Computed values

| compound | symmetry | method | result |
|---|---|---|---|
| orthorhombic Zn4Er3Si4 | Fmm2 | DFT (r2SCAN) | unit cell volume 818.8 Å³; number of atoms in the cell 44; volume per atom 18.61 Å³ |
| RuWO4N | P-1 | r2SCAN+rVV10 | unit cell volume (Z = 4) 325.6 Å³ |
| tetragonal NbBiBa2O6 | P4/mmm | SevenNet-l3i5 (machine-learned potential) | cell volume V (10 atoms) 163.9 Å³; volume per atom 16.39 Å³ |
| orthorhombic Al5Ru | Pmmm | DFT (PBEsol) | unit-cell volume 89.63 Å³; number of atoms in the cell 6 |
| Sc2Ga2SiO8 | C2/m | DFT (PBE) | conventional cell volume 310.0 Å³; number of formula units Z 2 |
| hexagonal Sn3In4Ni7 | P6/m | DFT (r2SCAN) | unit-cell volume (Z = 3) 713.2 Å³ |
| Pb2HfTiO6 | Pmm2 | DFT (PBE) | conventional cell volume 138.3 Å³; number of formula units Z 1; volume per atom 13.83 Å³ |
| cubic AlLiC | F-43m | DFT (r2SCAN) | unit cell volume (12 atoms) 117.0 Å³ |